Rb3MoO4 (Pmn21)
functional: r²SCAN+U+rVV10
electron DOS mass mde: 0.65 m0
CB effective density of states at 300 K: 1.3e+19 cm⁻³
energy of the next same-spin conduction band above the lowest conduction band: 0.42 eV
mh*: 28 m0
hole DOS effective mass: 18 m0
effective density of states at the valence band edge at 300 K: 2e+21 cm⁻³

a-Ga–As–Te (14 at.% Ga, 41 at.% As and 45 at.% Te)
functional: r²SCAN+D3
remark: a learned potential made the glass
ΔE_form: -0.014 eV per atom

Sc4MgIn3 (Pmma)
functional: r2SCAN meta-GGA
Fermi-level density of states: 0.49 per eV per atom

LiFe6Ge4 (R-3m)
functional: r²SCAN+DMFT at 600 K with a fixed double counting
magnetic-ion contribution to the states at the poorer edge of the DMFT gap (0 if there is no gap or a wide band sets it): 0.00 %
average long-lived magnetic moment of the Fe atoms from DMFT: 1.40 Bohr magnetons